Simulation summary

Within r²SCAN with HSE06 band edges, H in an interstitial position (Hᵢ) in ilmenite magnesium titanium trioxide (optimal growth conditions for forming the defect) is found to have a formation energy with Fermi level in mid gap of 0.46 eV.